Computed values

crystal, symmetry, method, strongest infrared line [cm-1], strongest infrared line's intensity [km/mol], total infrared intensity [km/mol], highest polar longitudinal frequency [cm-1]
Ba2ZnSb2, Ibam, r2SCAN+rVV10 and r2SCAN, 138, 238, 1009, 166
CuF2O3W, P21/m, PBEsol+U, 635, 2340, 6565, 1050
Al2As4Sr3, C2/c, r2SCAN+rVV10 and r2SCAN, 302, 647, 3060, 351
Ba2CuHgO4, P4/mmm, r2SCAN and HSE06, 547, 1051, 4120, 668
BaMoO4, I41/amd, DFT (r2SCAN), 825, 1870, 3539, 926
CeN2Sr, R-3m, DFT (r2SCAN), 175, 5575, 7264, 510
CsH4LiN2O6S2, P-1, DFT (r2SCAN), 1192, 1011, 7358, 3483
NiO6PdPt2, Cmmm, r2SCAN+U and HSE06, 629, 1485, 3741, 750
O10Sn4Ti, P-1, DFT (r2SCAN), 406, 4694, 15484, 770
double perovskite DyO6SbSr2, -, DFT (r2SCAN), 352, 980, 7693, 716
ScInSeS, R3m, DFT (r2SCAN), 233, 1411, 2631, 340
Ca3SSe2, Immm, r2SCAN+rVV10 and r2SCAN, 217, 549, 2108, 309
FeMg6NiO8, Pmmm, r2SCAN+U and HSE06, 374, 2061, 9537, 693
MgNd2O6Ti, P21/c, DFT (r2SCAN), 362, 1297, 10755, 685
LaMoO4, Cmcm, r2SCAN+U and HSE06, 316, 2590, 6860, 903
shirokshinite (F2KMg2NaO10Si4), -, DFT (r2SCAN), 934, 2495, 11423, 1144